DFT results

trigonal Mn3Co4Sn2 (space group P-3m1, trigonal) / PET-OMat-S (machine-learned potential) (remark: without LO-TO splitting) / highest phonon wavenumber at q = 0 (without LO–TO splitting) 251 cm-1
monoclinic CoPtS4 (space group P2/m, monoclinic) / r²SCAN+rVV10 / C46 -10.9 GPa
monoclinic Ca3Er2PuN6 (space group C2/m, monoclinic) / HSE06 hybrid DFT (remark: 4f levels left out) / theoretical E_gap 1.5 eV
cubic Cs6RaCl8 (space group Fm-3m, cubic) / r²SCAN+rVV10 / splitting of the top two valence bands 0.00 eV
tetragonal SrB2S4 (space group I4/m, tetragonal) / r2SCAN meta-GGA / electric field gradient (EFG) Vzz at strontium nuclei 10.7 ×10²¹ V/m² / Sr quadrupolar asymmetry parameter ηQ 0.00 / abs(CQ) for Sr 79.1 MHz / highest NQR transition frequency for Sr 13.2 MHz / electric field gradient (EFG) Vzz at boron nuclei -0.022 ×10²¹ V/m² / B quadrupolar asymmetry parameter ηQ 0.00
orthorhombic Mg2Pd2Al (space group Immm, orthorhombic), [001] axis strained uniaxially by +1% / PET-OMAD-S (machine-learned potential) (remark: without LO-TO splitting) / highest phonon wavenumber at q = 0 (without LO–TO splitting) 376 cm-1
trigonal In7SnPb (space group P312, trigonal) / HSE06 hybrid DFT / formation energy 0.0 eV atom⁻¹
monoclinic Cs2AlBSe4 (space group C2, monoclinic) / r²SCAN with spin–orbit coupling / spin-splitting energy ΔE (VB) 6 meV / conduction-band spin splitting 7 meV
Ca2MgPt2 (space group C2/c) / r2SCAN meta-GGA / ε″ (interband, 3 eV) 7.4 / ε″ (interband, 5 eV) 5.0
monoclinic Cr3O8 (space group C2/m, monoclinic) / r²SCAN+U+rVV10 / conduction-band effective mass along b 3.0 mₑ / electron m* at 9° relative to the a–b plane normal 8.5 mₑ / conduction-band effective mass at 9° from the a axis 33 mₑ
tetragonal cobalt diantimonide (CoSb2) (space group I4/mcm, tetragonal) / MACE-MPA-0 (machine-learned potential) / formation energy 0.1 eV atom⁻¹ [measured: CoSb2 (P21/c): formation enthalpy -54 kJ/mol (298 K)]
Cu4Si3 (space group I4/mmm) / r2SCAN meta-GGA / net magnetization 0.0 μB per atom
tetragonal LaMg4Ni2 (space group P4_2/mnm, tetragonal) / r2SCAN meta-GGA / electric field gradient (EFG) Vzz at lanthanum nuclei 9.03 ×10²¹ V/m² / La quadrupolar asymmetry parameter ηQ 0.31 / abs(CQ) for La 45.0 MHz / highest NQR transition frequency for La 9.55 MHz / electric field gradient (EFG) Vzz at magnesium nuclei -1.39 ×10²¹ V/m² / Mg quadrupolar asymmetry parameter ηQ 0.49
tetragonal PrRu2Ge2 (space group I4/mmm, tetragonal) / r2SCAN meta-GGA / formation energy -0.7 eV atom⁻¹
orthorhombic Li2MgBr4 (space group Cmmm, orthorhombic), applied [100]–[001] shear of +1.5% / r2SCAN meta-GGA / lowest zone-centre optic mode frequency (negative when imaginary) 67.17 cm-1
orthorhombic LaLu2Ga2 (space group Fmmm, orthorhombic) / OFR2 / electronic density of states near the Fermi level (within about 0.4 eV) 0.787 states/eV per atom